Calculated properties

According to r2SCAN+rVV10, NbVO<sub>5</sub> [Pnma] has a cell volume (28 atoms) of 458.9 Å³.
At the r2SCAN level, TaCoCu<sub>4</sub> [F-43m] shows a unit-cell volume of 292.1 Å³ and a number of atoms in the cell of 24.